According to r²SCAN, Ni2HfScSb2 (I-42d, no. 122) has an ω_p of 3.61 eV, an rms band velocity at the Fermi level of 5.01 ×10⁵ m/s, a λ × ρ_0 of 19.1 ×10⁻¹⁶ Ω m², a min. plasma freq. of 3.47 eV, a maximum plasma frequency of 3.69 eV and a ρ × λ (best axis) of 18.7 ×10⁻¹⁶ Ω m².
At the r²SCAN level, AuCu5Ge2 (I4/mmm, no. 139) shows an ω_p of 7.70 eV, an rms band velocity at the Fermi level of 9.91 ×10⁵ m/s, a λ × ρ_0 of 8.36 ×10⁻¹⁶ Ω m², a min. plasma freq. of 7.59 eV, a maximum plasma frequency of 7.75 eV and a ρ × λ (best axis) of 8.33 ×10⁻¹⁶ Ω m².
At the r²SCAN level, Zn2NbTi9 (P4/mmm, no. 123) shows an ω_p of 1.93 eV, an rms band velocity at the Fermi level of 1.44 ×10⁵ m/s, a λ × ρ_0 of 21.0 ×10⁻¹⁶ Ω m², a min. plasma freq. of 1.47 eV, a maximum plasma frequency of 2.12 eV and a ρ × λ (best axis) of 17.8 ×10⁻¹⁶ Ω m².
At the r²SCAN level, SnAlMo6 (Pm-3, no. 200) shows an ω_p of 4.84 eV, an rms band velocity at the Fermi level of 5.03 ×10⁵ m/s and a λ × ρ_0 of 11.2 ×10⁻¹⁶ Ω m².
At the r²SCAN level, AlZnIr2Co2Zr2 (P-4m2, no. 115) shows an ω_p of 3.76 eV, an rms band velocity at the Fermi level of 5.27 ×10⁵ m/s, a λ × ρ_0 of 19.3 ×10⁻¹⁶ Ω m², a min. plasma freq. of 3.73 eV, a maximum plasma frequency of 3.82 eV and a ρ × λ (best axis) of 19.2 ×10⁻¹⁶ Ω m².
According to r²SCAN, InPd3Na2 (R-3m, no. 166) has an ω_p of 4.76 eV, an rms band velocity at the Fermi level of 6.93 ×10⁵ m/s, a λ × ρ_0 of 16.1 ×10⁻¹⁶ Ω m², a min. plasma freq. of 4.14 eV, a maximum plasma frequency of 5.80 eV and a ρ × λ (best axis) of 12.3 ×10⁻¹⁶ Ω m².
According to r²SCAN, Rh6SiB2 (Immm, no. 71) has an ω_p of 2.76 eV, an rms band velocity at the Fermi level of 2.01 ×10⁵ m/s, a λ × ρ_0 of 14.3 ×10⁻¹⁶ Ω m², a min. plasma freq. of 2.37 eV, a maximum plasma frequency of 3.12 eV and a ρ × λ (best axis) of 11.7 ×10⁻¹⁶ Ω m².
According to r²SCAN, YNbC2 (Pnma) has an ω_p of 2.83 eV, an rms band velocity at the Fermi level of 3.99 ×10⁵ m/s, a λ × ρ_0 of 26.3 ×10⁻¹⁶ Ω m², a min. plasma freq. of 2.39 eV, a maximum plasma frequency of 3.49 eV and a ρ × λ (best axis) of 19.5 ×10⁻¹⁶ Ω m².
At the r²SCAN level, Pd5CuAu6 (Immm) shows an ω_p of 5.64 eV, an rms band velocity at the Fermi level of 6.58 ×10⁵ m/s, a λ × ρ_0 of 11.9 ×10⁻¹⁶ Ω m², a min. plasma freq. of 5.39 eV, a maximum plasma frequency of 5.94 eV and a ρ × λ (best axis) of 11.2 ×10⁻¹⁶ Ω m².
According to r²SCAN, Al3Pt4Zr2 (Cmce, no. 64) has an ω_p of 2.51 eV, an rms band velocity at the Fermi level of 2.85 ×10⁵ m/s, a λ × ρ_0 of 23.9 ×10⁻¹⁶ Ω m², a min. plasma freq. of 2.46 eV, a maximum plasma frequency of 2.62 eV and a ρ × λ (best axis) of 20.8 ×10⁻¹⁶ Ω m².
According to r²SCAN, MoW2 (I4/mmm, no. 139) has an ω_p of 7.51 eV, an rms band velocity at the Fermi level of 8.90 ×10⁵ m/s, a λ × ρ_0 of 8.14 ×10⁻¹⁶ Ω m², a min. plasma freq. of 7.46 eV, a maximum plasma frequency of 7.63 eV and a ρ × λ (best axis) of 7.67 ×10⁻¹⁶ Ω m².
According to r²SCAN, IrCoHf (Imma, no. 74) has an ω_p of 3.15 eV, an rms band velocity at the Fermi level of 3.60 ×10⁵ m/s, a λ × ρ_0 of 19.4 ×10⁻¹⁶ Ω m², a min. plasma freq. of 2.68 eV, a maximum plasma frequency of 3.45 eV and a ρ × λ (best axis) of 16.9 ×10⁻¹⁶ Ω m².
According to r²SCAN, AuRh2CoSc4 (R-3m, no. 166) has an ω_p of 2.98 eV, an rms band velocity at the Fermi level of 3.28 ×10⁵ m/s, a λ × ρ_0 of 19.6 ×10⁻¹⁶ Ω m², a min. plasma freq. of 2.60 eV, a maximum plasma frequency of 3.15 eV and a ρ × λ (best axis) of 17.5 ×10⁻¹⁶ Ω m².
At the r²SCAN level, ZrY4 (I4/m, no. 87) shows an ω_p of 2.64 eV, an rms band velocity at the Fermi level of 2.83 ×10⁵ m/s, a λ × ρ_0 of 21.4 ×10⁻¹⁶ Ω m², a min. plasma freq. of 2.21 eV, a maximum plasma frequency of 3.33 eV and a ρ × λ (best axis) of 13.3 ×10⁻¹⁶ Ω m².
At the r²SCAN level, Ru6FeP4 (P-6m2, no. 187) shows an ω_p of 2.68 eV, an rms band velocity at the Fermi level of 3.20 ×10⁵ m/s, a λ × ρ_0 of 22.9 ×10⁻¹⁶ Ω m², a min. plasma freq. of 1.84 eV, a maximum plasma frequency of 3.84 eV and a ρ × λ (best axis) of 11.2 ×10⁻¹⁶ Ω m².
According to r²SCAN, Pd4ZnAl (Pnma) has an ω_p of 5.62 eV, an rms band velocity at the Fermi level of 7.05 ×10⁵ m/s, a λ × ρ_0 of 11.4 ×10⁻¹⁶ Ω m², a min. plasma freq. of 5.06 eV, a maximum plasma frequency of 6.55 eV and a ρ × λ (best axis) of 7.61 ×10⁻¹⁶ Ω m².
At the r²SCAN level, PdPtZn (Cmcm) shows an ω_p of 6.69 eV, an rms band velocity at the Fermi level of 7.82 ×10⁵ m/s, a λ × ρ_0 of 9.14 ×10⁻¹⁶ Ω m², a min. plasma freq. of 6.61 eV, a maximum plasma frequency of 6.82 eV and a ρ × λ (best axis) of 8.75 ×10⁻¹⁶ Ω m².
At the r²SCAN level, Sn2InAu (Cmcm, no. 63) shows an ω_p of 6.37 eV, an rms band velocity at the Fermi level of 9.98 ×10⁵ m/s, a λ × ρ_0 of 12.6 ×10⁻¹⁶ Ω m², a min. plasma freq. of 4.77 eV, a maximum plasma frequency of 7.22 eV and a ρ × λ (best axis) of 10.3 ×10⁻¹⁶ Ω m².
According to r2SCAN+rVV10, C6HN2OS4 (Fdd2, no. 43) has an ω_p of 0.64 eV, an rms band velocity at the Fermi level of 0.82 ×10⁵ m/s, a λ × ρ_0 of 104 ×10⁻¹⁶ Ω m², a min. plasma freq. of 0.32 eV, a maximum plasma frequency of 0.90 eV and a ρ × λ (best axis) of 56.0 ×10⁻¹⁶ Ω m².
According to r²SCAN, ZnCu4Pd4 (I4/mmm, no. 139) has an ω_p of 6.39 eV, an rms band velocity at the Fermi level of 8.18 ×10⁵ m/s, a λ × ρ_0 of 10.3 ×10⁻¹⁶ Ω m², a min. plasma freq. of 6.12 eV, a maximum plasma frequency of 6.53 eV and a ρ × λ (best axis) of 10.1 ×10⁻¹⁶ Ω m².
At the r²SCAN level, Sc5RuGa4 (P4/mmm) shows an ω_p of 3.31 eV, an rms band velocity at the Fermi level of 4.51 ×10⁵ m/s, a λ × ρ_0 of 22.7 ×10⁻¹⁶ Ω m², a min. plasma freq. of 3.04 eV, a maximum plasma frequency of 3.44 eV and a ρ × λ (best axis) of 22.2 ×10⁻¹⁶ Ω m².
According to r²SCAN, Sr3Al5 (P63/mmc) has an ω_p of 3.19 eV, an rms band velocity at the Fermi level of 5.40 ×10⁵ m/s, a λ × ρ_0 of 27.0 ×10⁻¹⁶ Ω m², a min. plasma freq. of 3.00 eV, a maximum plasma frequency of 3.27 eV and a ρ × λ (best axis) of 26.0 ×10⁻¹⁶ Ω m².
At the r²SCAN level, Ti2Ge3 (Cmce, no. 64) shows an ω_p of 2.43 eV, an rms band velocity at the Fermi level of 2.97 ×10⁵ m/s, a λ × ρ_0 of 27.1 ×10⁻¹⁶ Ω m², a min. plasma freq. of 1.62 eV, a maximum plasma frequency of 2.98 eV and a ρ × λ (best axis) of 18.4 ×10⁻¹⁶ Ω m².
At the r²SCAN level, InZr3N (C2/m, no. 12) shows an ω_p of 2.58 eV, an rms band velocity at the Fermi level of 3.60 ×10⁵ m/s, a λ × ρ_0 of 28.4 ×10⁻¹⁶ Ω m², a min. plasma freq. of 1.41 eV, a maximum plasma frequency of 3.51 eV and a ρ × λ (best axis) of 16.2 ×10⁻¹⁶ Ω m².
According to r2SCAN+rVV10, Bi5In (Cmmm, no. 65) has an ω_p of 6.33 eV, an rms band velocity at the Fermi level of 9.06 ×10⁵ m/s, a λ × ρ_0 of 11.8 ×10⁻¹⁶ Ω m², a min. plasma freq. of 5.59 eV, a maximum plasma frequency of 6.70 eV and a ρ × λ (best axis) of 10.8 ×10⁻¹⁶ Ω m².
At the r²SCAN level, YCuSi3 (P2/m) shows an ω_p of 3.14 eV, an rms band velocity at the Fermi level of 6.31 ×10⁵ m/s, a λ × ρ_0 of 33.8 ×10⁻¹⁶ Ω m², a min. plasma freq. of 1.97 eV, a maximum plasma frequency of 3.81 eV and a ρ × λ (best axis) of 23.8 ×10⁻¹⁶ Ω m².
According to r²SCAN, Ru3MoV2 (P4/mmm, no. 123) has an ω_p of 4.59 eV, an rms band velocity at the Fermi level of 3.64 ×10⁵ m/s, a λ × ρ_0 of 9.99 ×10⁻¹⁶ Ω m², a min. plasma freq. of 2.52 eV, a maximum plasma frequency of 5.33 eV and a ρ × λ (best axis) of 7.58 ×10⁻¹⁶ Ω m².
According to r²SCAN, Ir2Rh3Nb3 (Pmmm, no. 47) has an ω_p of 4.89 eV, an rms band velocity at the Fermi level of 4.22 ×10⁵ m/s, a λ × ρ_0 of 10.3 ×10⁻¹⁶ Ω m², a min. plasma freq. of 3.95 eV, a maximum plasma frequency of 5.42 eV and a ρ × λ (best axis) of 8.21 ×10⁻¹⁶ Ω m².
At the r²SCAN level, Heusler PbPd2Sc shows an ω_p of 4.94 eV, an rms band velocity at the Fermi level of 6.21 ×10⁵ m/s and a λ × ρ_0 of 13.1 ×10⁻¹⁶ Ω m².
At the r²SCAN level, Y3Ni4Ge2Si2 (Immm) shows an ω_p of 2.81 eV, an rms band velocity at the Fermi level of 3.39 ×10⁵ m/s, a λ × ρ_0 of 22.6 ×10⁻¹⁶ Ω m², a min. plasma freq. of 2.19 eV, a maximum plasma frequency of 3.34 eV and a ρ × λ (best axis) of 17.2 ×10⁻¹⁶ Ω m².
At the r2SCAN+U level, FeBaO3 (P63/mmc, no. 194) shows an ω_p of 0.43 eV, an rms band velocity at the Fermi level of 1.37 ×10⁵ m/s, a λ × ρ_0 of 383 ×10⁻¹⁶ Ω m², a min. plasma freq. of 0.11 eV, a maximum plasma frequency of 0.52 eV and a ρ × λ (best axis) of 264 ×10⁻¹⁶ Ω m².
At the r²SCAN level, Ni9Ta2La (R-3m, no. 166) shows an ω_p of 2.55 eV, an rms band velocity at the Fermi level of 2.24 ×10⁵ m/s, a λ × ρ_0 of 18.2 ×10⁻¹⁶ Ω m², a min. plasma freq. of 2.38 eV, a maximum plasma frequency of 2.86 eV and a ρ × λ (best axis) of 15.4 ×10⁻¹⁶ Ω m².